Computed values

Crystal  Space group  Functional  Ti 3d electron count per atom (filled states)  Centroid of the occupied Ti 3d PDOS (EF = 0) [eV]  V 3d electron count per atom (filled states)  Centroid of the occupied V 3d PDOS (EF = 0) [eV]  Ir 5d electron count per atom (filled states)  Centroid of the occupied Ir 5d PDOS (EF = 0) [eV]
Ir2V3Ti3  R32, #155  r2SCAN meta-GGA  3.0  -1.76  3.9  -1.61  7.9  -3.51